ScGa2N3 (P3m1) by PET-OMat-S (machine-learned potential) => cell volume (12 atoms) 152.7 Å³, volume per atom 12.72 Å³
orthorhombic Pb₃ZnSTe₃ (Amm2, #38) by PET-OMAD-S (machine-learned potential) => unit-cell volume 495.3 Å³, number of atoms in the cell 16
LiBiGe3Te5 (Cm) by DFT-r2SCAN => unit-cell volume (Z = 2) 577.2 Å³
cubic LiHfIrSn (F-43m, #216) by DFT-PBEsol => unit-cell volume 261.1 Å³, number of formula units Z 4
orthorhombic LuNiSi₃ (Cmmm, #65) by BEEF-vdW => cell volume (20 atoms) 317.6 Å³, volume per atom 15.88 Å³
rhombohedral AgAuSn (R-3m, #166) by DFT-r2SCAN => unit cell volume (hexagonal axes) 392.2 Å³, number of formula units Z 6, volume per atom 21.79 Å³
Sc2Zr2SiGe3As4 (Fmm2) by DFT-r2SCAN => unit cell volume 906.2 Å³, number of formula units Z 4
rhombohedral Zr₄N₃ (R-3m, #166) by PET-MAD-S 1.6 (machine-learned potential) => unit cell volume (hexagonal axes) 297.8 Å³, number of atoms in the cell 21
LuNbCo4 (F-43m) by DFT-r2SCAN => unit cell volume 314.5 Å³, number of atoms in the cell 24, volume per atom 13.11 Å³
MgV2Ga4 (I4/mmm) by DFT-PBEsol => unit cell volume 212.7 Å³, number of atoms in the cell 14
H4CdZnO4 (P2/m) by r²SCAN+D3(BJ) => volume of the unit cell (10 atoms) 88.09 Å³
Sr2SnGeO6 (I4/m) by DFT-HSE06 => unit-cell volume (20 atoms) 240.8 Å³
trigonal Zr₂Pt₂Se₇Te (P3m1, #156) by r²SCAN+D3(BJ) => volume of the unit cell 287.3 Å³, number of formula units Z 1
trigonal Cd₂PI (P3m1, #156) by MACE-MPA-0 (machine-learned potential) => unit cell volume 130.6 Å³, number of formula units Z 1
triclinic Y₃Fe₂Sn₄ (P-1, #2) by DFT-r2SCAN => cell volume V 212.3 Å³, number of formula units Z 1, volume per atom 23.59 Å³
tetragonal Au₂SbBi (P4/mmm, #123) by DFT (LDA) => unit-cell volume (Z = 1) 89.67 Å³
tetragonal HfZr₂Rh (P4/mmm, #123) by HISS => conventional cell volume (Z = 1) 80.25 Å³, volume per atom 20.06 Å³
monoclinic silver indium telluride (C2/m, #12) by BEEF-vdW => cell volume V (8 atoms) 230.5 Å³
monoclinic MgZr₄O₉ (C2/m, #12) by DFT-r2SCAN => conventional cell volume (Z = 4) 660.8 Å³, volume per atom 11.80 Å³
tetragonal magnesium chloride (P-4m2, #115) by r²SCAN+D4 => unit cell volume (3 atoms) 78.71 Å³
trigonal Sr₃Li₂Mg₂P₄ (P-3m1, #164) by PET-OMAD-S (machine-learned potential) => volume of the conventional unit cell (Z = 1) 242.5 Å³
rhombohedral PtCo₃GeS₂ (R-3m, #166) by DFT-PBEsol => cell volume V (hexagonal axes) 282.4 Å³, number of atoms in the cell 21, volume per atom 13.45 Å³
tetragonal SrRu₂As₂ (I4/mmm, #139) by SevenNet-0 (machine-learned potential) => cell volume V (Z = 2) 201.3 Å³
α-Bi2SeO5 (Aem2) by MACE-MPA-0+D3(BJ) (machine-learned potential) => cell volume V (Z = 8) 1033 Å³
hcp platinum (P6₃/mmc, #194) by SevenNet-0 (machine-learned potential) => unit cell volume 31.47 Å³, number of atoms in the cell 2
triclinic V₂Si₄O₁₁ (P1, #1) by r²SCAN+U => unit cell volume 221.0 Å³, number of formula units Z 1
LiAgSn2F10·2H2O (P1) by DFT-r2SCAN => unit-cell volume (20 atoms) 242.4 Å³
monoclinic CsLiTeBr₄Cl₂ (C2, #5) by DFT-HSE06 => unit cell volume 676.7 Å³, number of atoms in the cell 18
rhombohedral Li₆PuO₆ (R-3m, #166) by DFT-r2SCAN => cell volume (hexagonal axes, Z = 3) 439.5 Å³
triclinic Cs₆Sn₂BiSb₅ (P1, #1) by DFT-PBEsol (remark: doubtful: it relaxed to a cell whose proportions differ from the given one's by over 8%) => conventional cell volume (14 atoms) 614.6 Å³
cubic plutonium monosilicide (Fm-3m, #225) by GAM (remark: not the ground state) => unit-cell volume 203.8 Å³, number of atoms in the cell 8
tetragonal dibarium nitride (P4/nmm, #129) by DFT-HSE06 => volume of the unit cell 272.3 Å³, number of formula units Z 2, volume per atom 45.38 Å³